Computed values

With r2SCAN, we obtain for SrNi2BiSb in P21/m an energy above the convex hull of 60 meV per atom, an atomisation energy per atom of 3.64 eV/atom, a total DOS at the Fermi energy of 0.55 per eV per atom, a bare electronic specific heat coefficient γ of 6.50 mJ/(mol K²), a D_calc of 8.22 g/cm³ and a formation energy per atom including spin-orbit coupling of -0.428 eV/atom.